{"formula": "CuSi", "sg": "F-43m", "xc": "PBEsol+D3(BJ)", "cell volume per atom [Å³/atom]": 17.7}
{"formula": "Rb2NpCl4F2", "sg": "C2/m", "xc": "r²SCAN+U", "energy above the convex hull [meV atom⁻¹]": 13, "calculated density [g cm⁻³]": 3.97}
{"formula": "α″-Fe8N", "xc": "DFT-r2SCAN", "mean vibrational wavenumber of the Fe sublattice [cm-1]": 224, "mean vibrational wavenumber of the N sublattice [cm-1]": 545}
{"formula": "GaH6B", "sg": "C2/c", "case": "negative charge carriers (e⁻)", "xc": "HSE06 + spin-orbit coupling", "thermopower S with 1e+18 carriers/cm³ at 300 K [uV/K]": -487, "thermopower S with 1e+19 carriers/cm³ at 300 K [uV/K]": -296, "thermopower S with 1e+20 carriers/cm³ at 300 K [uV/K]": -151, "thermopower S with 1e+21 carriers/cm³ at 300 K [uV/K]": -58}
{"formula": "cristobalite-like GeSe2", "sg": "I-42d", "xc": "r²SCAN+rVV10", "electron band mass [m_e]": 0.65}
{"formula": "Zn2Pd2Ca", "sg": "I4/mmm", "xc": "DFT-r2SCAN", "density of states at the Fermi level [per eV per atom]": 0.32}
{"formula": "C6H6CuN5", "sg": "Pmmn", "case": "negative charge carriers (e⁻)", "xc": "HSE06 + spin-orbit coupling", "thermopower S with 1e+18 carriers/cm³ at 300 K [uV/K]": -637, "thermopower S with 1e+19 carriers/cm³ at 300 K [uV/K]": -439, "thermopower S with 1e+20 carriers/cm³ at 300 K [uV/K]": -246, "thermopower S with 1e+21 carriers/cm³ at 300 K [uV/K]": -86}
{"formula": "Ag(111) on PbF2(110) (fluorite structure)", "xc": "r²SCAN+rVV10", "remark": "this method failed a lab check: a work of adhesion's change between two substrates", "interfacial cleavage energy [J m⁻²]": 0.470, "adhesion energy Wad (capped at twice the metal's surface energy) [J m⁻²]": 0.469, "Young's contact angle [deg]": 128}
{"formula": "BeGeAsP", "sg": "I212121", "case": "(011)-oriented surface, terminated by half a plane of As, with Ge beneath", "xc": "DFT-r2SCAN", "surface energy [J m⁻²]": 1.25}
{"formula": "P2/c YTaO4(001) on Fm-3m MgS(100)", "xc": "r²SCAN+rVV10", "work of separation (WoS) [J m⁻²]": 1.48, "smallest cross-interface atomic separation [Å]": 2.01, "dipole-induced potential shift at the interface [eV]": 0.0144}
{"formula": "ZnCu6Ge", "sg": "P-6m2", "xc": "DFT-HSE06", "cell volume per atom [Å³/atom]": 12.6}
{"formula": "InMgLa2", "sg": "P4/mmm", "xc": "DFT-r2SCAN", "calculated band-gap energy [eV]": 0.00}
{"formula": "NiPt2CoFe4", "sg": "P4mm", "case": "(110)-oriented surface, 5.7 Å film", "xc": "DFT-r2SCAN", "workfunction [eV]": 4.83}
{"formula": "IZO glass (In:Zn = 85:15)", "xc": "r²SCAN+rVV10", "remark": "a learned potential made the glass; this method failed its lab check; its conductivities tend to be low", "AF thermal conductivity at 300 K [W/(m K)]": 0.780, "300 K thermal diffusivity [mm²/s]": 0.314}
{"formula": "Y3SrSi4", "sg": "Imm2", "xc": "r²SCAN+rVV10", "K0 [GPa]": 79}
{"formula": "WNb3Ta2", "sg": "R-3m", "xc": "DFT-r2SCAN", "min. optical phonon freq. at Γ (imag. as negative) [cm-1]": 116.5}
{"formula": "C5H6N4", "sg": "P-1", "xc": "DFT-HSE06", "calculated direct band gap [eV]": 4.01, "calculated band gap including spin-orbit coupling [eV]": 4.01}
{"formula": "Ag2CuMg", "sg": "I-4m2", "xc": "DFT-r2SCAN", "formation energy from the elements [eV atom⁻¹]": -0.05}
{"formula": "ZnPt3", "sg": "C2/m", "xc": "DFT-r2SCAN", "density of states at the Fermi level [per eV per atom]": 0.81}
{"formula": "Al9Ag2Y3", "sg": "Immm", "xc": "DFT-r2SCAN", "electrical resistivity at 300 K [μΩ·cm]": 31.0}
{"formula": "IrNiY3", "sg": "C2/m", "xc": "DFT-r2SCAN", "interband ε2 at 0.5 eV": 73, "interband ε2 at 0.75 eV": 49, "interband ε2 at 1 eV": 32, "interband ε2 at 1.25 eV": 25, "interband ε2 at 1.5 eV": 22, "interband ε2 at 2 eV": 18}
{"formula": "MgY2GeC", "sg": "P4/mmm", "xc": "DFT-r2SCAN", "mean atoms-in-molecules (AIM) charge on Y [e]": 1.70, "mean atoms-in-molecules (AIM) charge on Mg [e]": 1.56, "mean atoms-in-molecules (AIM) charge on Ge [e]": -2.31, "mean atoms-in-molecules (AIM) charge on C [e]": -2.65}
{"formula": "Ca2Pt4ZnSi3", "sg": "P-4m2", "xc": "DFT-r2SCAN", "absorption cross section per particle volume (C_abs/V) for a small sphere immersed in water, 400 to 700 nm [μm²/μm³]": 25, "absorption cross section per particle volume (C_abs/V) for a small sphere immersed in water, 700 to 1350 nm [μm²/μm³]": 5.9}
{"formula": "SrNi2F6", "sg": "P-31m", "case": "(11-20) surface, 7.8 Å film", "xc": "r²SCAN+rVV10", "largest on-site spin moment [μB]": 1.756}